Calculated properties

[r²SCAN+rVV10 with HSE06 band edges] P63/mmc MnSb(10-11) on P63/mmc InSe(0001) (remark: this method failed a lab check: a barrier's change between two metals on one substrate): n-SBH = 0.62 eV, p-SBH = 0.51 eV